CaCu4Zn8 (I4/mmm)
functional: DFT (r2SCAN)
colour CIELAB (L*): 89
colour CIELAB (a*): -1
colour CIELAB (b*): 6
colour CIELAB (C*): 6

La₂SnGe (P2₁/m, #11)
functional: DFT (r2SCAN)
colour CIELAB (L*): 73
colour CIELAB (a*): 1
colour CIELAB (b*): 1
colour CIELAB (C*): 1

Ca₄Au₃As (I4/mmm, #139)
functional: DFT (r2SCAN)
colour CIELAB (L*): 82
colour CIELAB (a*): -3
colour CIELAB (b*): 4
colour CIELAB (C*): 5

Y3AgAu2In3 (P-62m)
functional: DFT (r2SCAN)
colour CIELAB (L*): 78
colour CIELAB (a*): 6
colour CIELAB (b*): 5
colour CIELAB (C*): 8

Fe₃Ni (P4/mmm, #123)
functional: DFT (r2SCAN)
colour CIELAB (L*): 79
colour CIELAB (a*): -1
colour CIELAB (b*): 1
colour CIELAB (C*): 1

Ti2Co2Ir2ZnIn (P-4m2)
functional: DFT (r2SCAN)
colour CIELAB (L*): 78
colour CIELAB (a*): -1
colour CIELAB (b*): -2
colour CIELAB (C*): 2

LaMgIrZn2 (Imm2)
functional: DFT (r2SCAN)
colour CIELAB (L*): 79
colour CIELAB (a*): 5
colour CIELAB (b*): -3
colour CIELAB (C*): 6

CaZr₂Ir₃ (P4/mmm, #123)
functional: DFT (r2SCAN)
colour CIELAB (L*): 72
colour CIELAB (a*): 8
colour CIELAB (b*): 6
colour CIELAB (C*): 10

Sr₂Al₃Si (Pmm2, #25)
functional: DFT (r2SCAN)
colour CIELAB (L*): 73
colour CIELAB (a*): 1
colour CIELAB (b*): 4
colour CIELAB (C*): 4

Ba₃GaAlGe₂ (Imm2, #44)
functional: DFT (r2SCAN)
colour CIELAB (L*): 71
colour CIELAB (a*): 1
colour CIELAB (b*): -3
colour CIELAB (C*): 4

YPt₂Ge (Cmcm, #63)
functional: DFT (r2SCAN)
colour CIELAB (L*): 74
colour CIELAB (a*): 1
colour CIELAB (b*): -1
colour CIELAB (C*): 1

BaSnGe (P6₃/mmc, #194)
functional: DFT (r2SCAN)
colour CIELAB (L*): 74
colour CIELAB (a*): 1
colour CIELAB (b*): -3
colour CIELAB (C*): 3